r²SCAN+rVV10 predicts that cubic InAs (110) covered by bcc Ta (110) (remark: this method failed a lab check: work of separation) has a work of separation of 2.57 J/m².

r²SCAN+rVV10 gives tetragonal AlInP₂ (100) [zincblende (110)] covered by orthorhombic Ca₃VN₃ (001) a work of separation of 1.56 J/m², a minimum atom–atom distance between film and substrate of 1.90 Å and an interface dipole (ID) of -1.61 eV.

r²SCAN+rVV10 gives orthorhombic SrNbO₃ (010) covered by antiperovskite Ti₃InN (100) a work of separation of 4.12 J/m², a minimum atom–atom distance between film and substrate of 1.99 Å and a work function difference (film minus the substrate) of 1.65 eV.

r²SCAN+rVV10 predicts that orthorhombic Ag₂SO₄ (001) covered by rhombohedral Bi (0001) (remark: this method failed a lab check: work of separation) has a work of separation of 0.57 J/m².